| crystal | symmetry | functional | remark | result |
|---|---|---|---|---|
| hexagonal Nb$_{3}$SbTe$_{3}$ | P6$_{3}$/m | r2SCAN+rVV10 | - | cell volume 358.8 Å³; number of formula units Z 2 |
| rhombohedral K$_{4}$ZnSb$_{2}$ | R$\bar{3}$m | DFT-LDA | - | cell volume (hexagonal axes, Z = 3) 805.2 Å³ |
| ZrSeTe | R3m | rev-vdW-DF2 | - | cell volume (hexagonal axes) 253.5 Å³; number of atoms in the cell 9; volume per atom 28.16 Å³ |
| trigonal Ge$_{3}$S$_{4}$Te$_{2}$ | P3m1 | vdW-DF3-opt2 | - | cell volume (9 atoms) 198.1 Å³ |
| orthorhombic MgTi$_{3}$N$_{4}$ | Cmmm | r²SCAN | - | cell volume 152.6 Å³; number of atoms in the cell 16 |
| cubic CrGa | P2$_{1}$3 | PET-OMat-S (machine-learned potential) | not the ground state | cell volume 114.3 Å³; number of atoms in the cell 8 |
| SnN2 | P-6m2 | r²SCAN | - | cell volume 35.64 Å³; number of atoms in the cell 3 |
| orthorhombic Rb$_{3}$KCu$_{4}$O$_{4}$ | Imm2 | GGA-PBEsol | - | cell volume 543.4 Å³; number of formula units Z 2 |
| rhombohedral Na$_{6}$PtGe$_{2}$ | R$\bar{3}$m | r²SCAN | - | cell volume (hexagonal axes, 27 atoms) 649.9 Å³ |
| TaPd5Zn4 | P4/mmm | DFT-LDA | - | cell volume (10 atoms) 136.4 Å³; volume per atom 13.64 Å³ |
| orthorhombic Zr$_{6}$Mn$_{2}$FeRh$_{3}$ | Cmmm | HSE | - | cell volume (24 atoms) 400.3 Å³ |
| monoclinic Mn$_{6}$Fe$_{7}$ | Cm | r²SCAN | - | cell volume 327.6 Å³; number of formula units Z 2; volume per atom 12.60 Å³ |